Calculations on Ag6IrF12 (R-3) with r2SCAN yield a zz component of the Ag electric-field-gradient tensor in its principal axis system of 2.99 ×10²¹ V/m².
With r2SCAN, we obtain for Ca(HF2)2 (calcium hydrogen difluoride) (Fddd) a zz component of the Ca electric-field-gradient tensor in its principal axis system of 0.84 ×10²¹ V/m², a calcium electric field gradient (EFG) asymmetry parameter of 0.40, a magnitude of the Ca quadrupole coupling constant of 0.832 MHz, a highest Ca NQR frequency of 0.175 MHz, a zz component of the H electric-field-gradient tensor in its principal axis system of 0.87 ×10²¹ V/m² and a hydrogen electric field gradient (EFG) asymmetry parameter of 0.00.
Calculations on Ge2VO6 (C2/c) with r²SCAN+U yield a zz component of the Ge electric-field-gradient tensor in its principal axis system of 3.41 ×10²¹ V/m², a germanium electric field gradient (EFG) asymmetry parameter of 0.51, a magnitude of the Ge quadrupole coupling constant of 16.1 MHz, a highest Ge NQR frequency of 2.63 MHz, a zz component of the V electric-field-gradient tensor in its principal axis system of 7.84 ×10²¹ V/m² and a vanadium electric field gradient (EFG) asymmetry parameter of 0.49.
With r²SCAN+rVV10, we obtain for Na4CdP2 (R-3m) a zz component of the Cd electric-field-gradient tensor in its principal axis system of -34.2 ×10²¹ V/m², a cadmium electric field gradient (EFG) asymmetry parameter of 0.00, a zz component of the P electric-field-gradient tensor in its principal axis system of 4.62 ×10²¹ V/m² and a phosphorus electric field gradient (EFG) asymmetry parameter of 0.00.
Calculations on Hf3NbAl2C2 (P3m1) with r2SCAN yield a zz component of the Nb electric-field-gradient tensor in its principal axis system of -0.10 ×10²¹ V/m², a niobium electric field gradient (EFG) asymmetry parameter of 0.00, a magnitude of the Nb quadrupole coupling constant of 0.767 MHz and a highest Nb NQR frequency of 0.128 MHz.
Calculations on KBeAs (Pnma) with r2SCAN yield a zz component of the K electric-field-gradient tensor in its principal axis system of 0.76 ×10²¹ V/m², a potassium electric field gradient (EFG) asymmetry parameter of 0.78, a magnitude of the K quadrupole coupling constant of 1.11 MHz, a highest K NQR frequency of 0.610 MHz, a zz component of the Be electric-field-gradient tensor in its principal axis system of 0.84 ×10²¹ V/m² and a beryllium electric field gradient (EFG) asymmetry parameter of 0.22.
With r2SCAN, we obtain for Pd7Cu2Ag3 (Fmmm) a zz component of the Cu electric-field-gradient tensor in its principal axis system of -1.09 ×10²¹ V/m², a copper electric field gradient (EFG) asymmetry parameter of 0.06, a magnitude of the Cu quadrupole coupling constant of 5.80 MHz and a highest Cu NQR frequency of 2.90 MHz.
Calculations on La2NiZn3Ga4 (P-4m2) with r2SCAN yield a zz component of the La electric-field-gradient tensor in its principal axis system of 4.28 ×10²¹ V/m², a lanthanum electric field gradient (EFG) asymmetry parameter of 0.66, a magnitude of the La quadrupole coupling constant of 21.3 MHz, a highest La NQR frequency of 4.36 MHz, a zz component of the Ni electric-field-gradient tensor in its principal axis system of -0.65 ×10²¹ V/m² and a nickel electric field gradient (EFG) asymmetry parameter of 0.00.
Calculations on Au4Sn2BiSb (I4/mmm) with r2SCAN yield a zz component of the Sn electric-field-gradient tensor in its principal axis system of 1.34 ×10²¹ V/m², a tin electric field gradient (EFG) asymmetry parameter of 0.00, a zz component of the Bi electric-field-gradient tensor in its principal axis system of 12.8 ×10²¹ V/m², a bismuth electric field gradient (EFG) asymmetry parameter of 0.00, a magnitude of the Bi quadrupole coupling constant of 131 MHz and a highest Bi NQR frequency of 21.8 MHz.
With r2SCAN, we obtain for LaZn4Ga3 (P4/mmm) a zz component of the La electric-field-gradient tensor in its principal axis system of 5.95 ×10²¹ V/m², a lanthanum electric field gradient (EFG) asymmetry parameter of 0.00, a magnitude of the La quadrupole coupling constant of 29.6 MHz, a highest La NQR frequency of 6.35 MHz, a zz component of the Zn electric-field-gradient tensor in its principal axis system of -2.14 ×10²¹ V/m² and a zinc electric field gradient (EFG) asymmetry parameter of 0.19.
Calculations on RhPd12Cu3 (P4/mmm) with r2SCAN yield a zz component of the Rh electric-field-gradient tensor in its principal axis system of -1.54 ×10²¹ V/m² and a rhodium electric field gradient (EFG) asymmetry parameter of 0.00.
With r²SCAN+U, we obtain for MnHf(SO4)3 (R3c) a zz component of the Mn electric-field-gradient tensor in its principal axis system of -0.45 ×10²¹ V/m², a manganese electric field gradient (EFG) asymmetry parameter of 0.00, a magnitude of the Mn quadrupole coupling constant of 3.56 MHz, a highest Mn NQR frequency of 1.07 MHz, a zz component of the Hf electric-field-gradient tensor in its principal axis system of -1.64 ×10²¹ V/m² and a hafnium electric field gradient (EFG) asymmetry parameter of 0.00.
With r²SCAN+U, we obtain for TlPuF4 (P4/mmm) a zz component of the Tl electric-field-gradient tensor in its principal axis system of -9.92 ×10²¹ V/m², a thallium electric field gradient (EFG) asymmetry parameter of 0.03, a zz component of the F electric-field-gradient tensor in its principal axis system of -2.93 ×10²¹ V/m² and a fluorine electric field gradient (EFG) asymmetry parameter of 0.80.
Calculations on Sc2CoNiGa (Imm2) with r2SCAN yield a zz component of the Ga electric-field-gradient tensor in its principal axis system of 10.7 ×10²¹ V/m², a gallium electric field gradient (EFG) asymmetry parameter of 0.62, a magnitude of the Ga quadrupole coupling constant of 44.1 MHz and a highest Ga NQR frequency of 23.4 MHz.
Calculations on VFe4Rh (F-43m) with r2SCAN yield a zz component of the V electric-field-gradient tensor in its principal axis system of 0.00 ×10²¹ V/m², a zz component of the Fe electric-field-gradient tensor in its principal axis system of -5.77 ×10²¹ V/m², an iron electric field gradient (EFG) asymmetry parameter of 0.00 and a zz component of the Rh electric-field-gradient tensor in its principal axis system of 0.00 ×10²¹ V/m².
Calculations on La3GaSe6 (Cmc21) with r²SCAN+rVV10 yield a zz component of the Ga electric-field-gradient tensor in its principal axis system of 2.02 ×10²¹ V/m², a gallium electric field gradient (EFG) asymmetry parameter of 0.52, a magnitude of the Ga quadrupole coupling constant of 8.37 MHz and a highest Ga NQR frequency of 4.36 MHz.
Calculations on Ca3Au4P2 (C2/m) with r2SCAN yield a zz component of the P electric-field-gradient tensor in its principal axis system of -5.55 ×10²¹ V/m² and a phosphorus electric field gradient (EFG) asymmetry parameter of 0.33.
With r2SCAN, we obtain for LaSc4Se6 (Cmcm) a zz component of the La electric-field-gradient tensor in its principal axis system of 12.3 ×10²¹ V/m², a lanthanum electric field gradient (EFG) asymmetry parameter of 0.70, a magnitude of the La quadrupole coupling constant of 61.1 MHz and a highest La NQR frequency of 12.4 MHz.
Calculations on FeRh6Ir (P4/mmm) with r2SCAN yield a zz component of the Fe electric-field-gradient tensor in its principal axis system of -0.89 ×10²¹ V/m² and an iron electric field gradient (EFG) asymmetry parameter of 0.00.
Calculations on BaGaSnH (P3m1) with r2SCAN yield a zz component of the Ba electric-field-gradient tensor in its principal axis system of 4.74 ×10²¹ V/m², a barium electric field gradient (EFG) asymmetry parameter of 0.00, a magnitude of the Ba quadrupole coupling constant of 27.1 MHz, a highest Ba NQR frequency of 13.5 MHz, a zz component of the Ga electric-field-gradient tensor in its principal axis system of 2.51 ×10²¹ V/m² and a gallium electric field gradient (EFG) asymmetry parameter of 0.00.
With r2SCAN, we obtain for CuHfZrS4 (Imma) a zz component of the Cu electric-field-gradient tensor in its principal axis system of -0.06 ×10²¹ V/m², a copper electric field gradient (EFG) asymmetry parameter of 0.34, a magnitude of the Cu quadrupole coupling constant of 0.307 MHz, a highest Cu NQR frequency of 0.157 MHz, a zz component of the Hf electric-field-gradient tensor in its principal axis system of 4.82 ×10²¹ V/m² and a hafnium electric field gradient (EFG) asymmetry parameter of 0.92.
Calculations on C8H6FNO (P21) with r²SCAN+rVV10 yield a zz component of the O electric-field-gradient tensor in its principal axis system of -14.1 ×10²¹ V/m², an oxygen electric field gradient (EFG) asymmetry parameter of 0.41, a magnitude of the O quadrupole coupling constant of 8.71 MHz, a highest O NQR frequency of 2.53 MHz, a zz component of the N electric-field-gradient tensor in its principal axis system of -6.11 ×10²¹ V/m² and a nitrogen electric field gradient (EFG) asymmetry parameter of 0.33.
With r²SCAN+rVV10, we obtain for C18H12Cl2MnN6 (P-1) a zz component of the Mn electric-field-gradient tensor in its principal axis system of -4.15 ×10²¹ V/m², a manganese electric field gradient (EFG) asymmetry parameter of 0.42, a magnitude of the Mn quadrupole coupling constant of 33.1 MHz and a highest Mn NQR frequency of 9.61 MHz.
Calculations on La2RuSn2 (C2/m) with r2SCAN yield a zz component of the Ru electric-field-gradient tensor in its principal axis system of -4.79 ×10²¹ V/m², a ruthenium electric field gradient (EFG) asymmetry parameter of 0.68, a magnitude of the Ru quadrupole coupling constant of 53.3 MHz and a highest Ru NQR frequency of 14.9 MHz.
With r2SCAN, we obtain for Nb2FePt9 (P4/mmm) a zz component of the Nb electric-field-gradient tensor in its principal axis system of -0.46 ×10²¹ V/m², a niobium electric field gradient (EFG) asymmetry parameter of 0.46, a magnitude of the Nb quadrupole coupling constant of 3.56 MHz, a highest Nb NQR frequency of 0.583 MHz, a zz component of the Fe electric-field-gradient tensor in its principal axis system of 12.1 ×10²¹ V/m² and an iron electric field gradient (EFG) asymmetry parameter of 0.05.